crystal; space group; functional; unit cell volume (Z = 1) [Å³]; volume per atom [Å³]
KCu3SSe; P3m1; GGA-PBEsol; 141.5; 23.58